Computed values

## Ta63Zr37 metallic glass
r2SCAN meta-GGA results
remark: a learned potential made the glass; some cells are partly ordered
vibrational entropy at 300 K: 4.92 k_B per atom
zero-point energy (ZPE): 22.9 meV atom⁻¹

## Ni82P11Zr7 metallic glass
r2SCAN meta-GGA results
remark: a learned potential made the glass
vibrational entropy at 300 K: 3.61 k_B per atom
zero-point energy (ZPE): 37.6 meV atom⁻¹

## an amorphous solid of 80.0% TeO2, 20.0% Li2O by moles
r2SCAN+rVV10 results
remark: a learned potential made the glass
vibrational entropy at 300 K: 2.78 k_B per atom
zero-point energy (ZPE): 63.4 meV atom⁻¹

## a-As24Sb21Ge9Se46
r2SCAN+rVV10 results
remark: a learned potential made the glass
vibrational entropy at 300 K: 5.06 k_B per atom
zero-point energy (ZPE): 25.2 meV atom⁻¹

## amorphous Ga78Sn22 oxide
r2SCAN+rVV10 results
remark: a learned potential made the glass
vibrational entropy at 300 K: 2.30 k_B per atom
zero-point energy (ZPE): 70.8 meV atom⁻¹

## amorphous B54Si46 oxide
r2SCAN+rVV10 results
remark: a learned potential made the glass
vibrational entropy at 300 K: 1.68 k_B per atom
zero-point energy (ZPE): 118 meV atom⁻¹

## amorphous Hf55Si34Al11 oxynitride with 50% N
r2SCAN+rVV10 results
remark: a learned potential made the glass
vibrational entropy at 300 K: 2.03 k_B per atom
zero-point energy (ZPE): 84.0 meV atom⁻¹

## Zr62Cu38 metallic glass
r2SCAN meta-GGA results
remark: a learned potential made the glass
vibrational entropy at 300 K: 4.58 k_B per atom
zero-point energy (ZPE): 25.8 meV atom⁻¹

## amorphous 27.4In2O3-49.7ZnO-22.9SnO2 (mol%)
r2SCAN+rVV10 results
remark: a learned potential made the glass
vibrational entropy at 300 K: 2.69 k_B per atom
zero-point energy (ZPE): 60.7 meV atom⁻¹

## a-Al0.54La0.46O1.206N0.196
r2SCAN+rVV10 results
remark: a learned potential made the glass
vibrational entropy at 300 K: 2.37 k_B per atom
zero-point energy (ZPE): 71.8 meV atom⁻¹

## a-Ge18Te52S30
r2SCAN+rVV10 results
remark: a learned potential made the glass; the alloy has partly unmixed
vibrational entropy at 300 K: 5.05 k_B per atom
zero-point energy (ZPE): 28.3 meV atom⁻¹

## a-As19Se37S31Te13
r2SCAN+rVV10 results
remark: a learned potential made the glass
vibrational entropy at 300 K: 4.87 k_B per atom
zero-point energy (ZPE): 29.3 meV atom⁻¹

## amorphous Ni60Fe13B12Si10Cr5
r2SCAN meta-GGA results
remark: a learned potential made the glass
vibrational entropy at 300 K: 3.19 k_B per atom
zero-point energy (ZPE): 45.0 meV atom⁻¹

## amorphous Al40Hf31Nb29 oxide
r2SCAN+rVV10 results
remark: a learned potential made the glass
vibrational entropy at 300 K: 2.08 k_B per atom
zero-point energy (ZPE): 77.6 meV atom⁻¹

## a-Si0.79Al0.21O0.421N0.983
r2SCAN+rVV10 results
remark: a learned potential made the glass
vibrational entropy at 300 K: 1.32 k_B per atom
zero-point energy (ZPE): 107 meV atom⁻¹

## amorphous 38.5Ta2O5-46.2TiO2-15.4Bi2O3 (mol%)
r2SCAN+rVV10 results
remark: a learned potential made the glass
vibrational entropy at 300 K: 2.50 k_B per atom
zero-point energy (ZPE): 68.9 meV atom⁻¹

## amorphous 57.5HfO2-19.8Y2O3-22.8SiO2 (mol%)
r2SCAN+rVV10 results
remark: a learned potential made the glass
vibrational entropy at 300 K: 2.35 k_B per atom
zero-point energy (ZPE): 72.1 meV atom⁻¹

## a-Al0.79La0.14B0.07O1.286N0.143
r2SCAN+rVV10 results
remark: a learned potential made the glass
vibrational entropy at 300 K: 1.78 k_B per atom
zero-point energy (ZPE): 88.7 meV atom⁻¹

## amorphous 69.3HfO2-30.7Sc2O3 (mol%)
r2SCAN+rVV10 results
remark: a learned potential made the glass
vibrational entropy at 300 K: 2.31 k_B per atom
zero-point energy (ZPE): 68.1 meV atom⁻¹

## amorphous 42.4ZrO2-17.6Ta2O5-25.9GeO2-14.1TeO2 (mol%)
r2SCAN+rVV10 results
remark: a learned potential made the glass
vibrational entropy at 300 K: 2.37 k_B per atom
zero-point energy (ZPE): 71.4 meV atom⁻¹

## Fe53Co31B16 metallic glass
r2SCAN meta-GGA results
remark: a learned potential made the glass
vibrational entropy at 300 K: 3.13 k_B per atom
zero-point energy (ZPE): 46.2 meV atom⁻¹

## a-Si36As28Se36
r2SCAN+rVV10 results
remark: a learned potential made the glass
vibrational entropy at 300 K: 3.87 k_B per atom
zero-point energy (ZPE): 40.5 meV atom⁻¹

## a-Si22B27N27H24 (2.616 g/cc)
r2SCAN+rVV10 results
remark: a learned potential made the glass; the glass is under strong stress
vibrational entropy at 300 K: 0.954 k_B per atom
zero-point energy (ZPE): 154 meV atom⁻¹

## amorphous 70TeO2–19WO3–7Na2O–4Nb2O5 (mol%)
r2SCAN+rVV10 results
remark: a learned potential made the glass
vibrational entropy at 300 K: 2.79 k_B per atom
zero-point energy (ZPE): 64.8 meV atom⁻¹

## amorphous 30.4Ta2O5-29.6Ga2O3-40TiO2 (mol%)
r2SCAN+rVV10 results
remark: a learned potential made the glass
vibrational entropy at 300 K: 2.32 k_B per atom
zero-point energy (ZPE): 72.7 meV atom⁻¹

## amorphous Al55Y40Zr5 oxide
r2SCAN+rVV10 results
remark: a learned potential made the glass
vibrational entropy at 300 K: 2.03 k_B per atom
zero-point energy (ZPE): 77.2 meV atom⁻¹

## a-Si73C27 (2.321 g/cc)
r2SCAN+rVV10 results
remark: a learned potential made the glass
vibrational entropy at 300 K: 1.89 k_B per atom
zero-point energy (ZPE): 77.8 meV atom⁻¹

## Fe55Co24B16Ta5 metallic glass
r2SCAN meta-GGA results
remark: a learned potential made the glass
vibrational entropy at 300 K: 3.16 k_B per atom
zero-point energy (ZPE): 45.9 meV atom⁻¹

## a-Si34Se37Te29
r2SCAN+rVV10 results
remark: a learned potential made the glass
vibrational entropy at 300 K: 4.47 k_B per atom
zero-point energy (ZPE): 36.2 meV atom⁻¹

## Fe57B20Hf13Zr10 metallic glass
r2SCAN meta-GGA results
remark: a learned potential made the glass
vibrational entropy at 300 K: 3.38 k_B per atom
zero-point energy (ZPE): 45.1 meV atom⁻¹

## amorphous Si89Zr11 oxide
r2SCAN+rVV10 results
remark: a learned potential made the glass; the cells have voids
vibrational entropy at 300 K: 1.78 k_B per atom
zero-point energy (ZPE): 101 meV atom⁻¹

## amorphous 70.7ZrO2-22Ta2O5-7.3TiO2 (mol%)
r2SCAN+rVV10 results
remark: a learned potential made the glass
vibrational entropy at 300 K: 2.31 k_B per atom
zero-point energy (ZPE): 70.2 meV atom⁻¹